DFT results

formula & space group & method & E_AFM − E_FM (RPA) [meV per magnetic atom] & RPA superexchange coupling across one anion [meV] \\
\hline
Ti2CuO5 & C2/c, No. 15 & the RPA on the spins' coupling (on r2SCAN+U's orbitals) & -10 & -4.9 \\